DFT results

HgCd4Te5 (R3m); r2SCAN+rVV10 and r2SCAN; Tr(ε∞)/3 8.69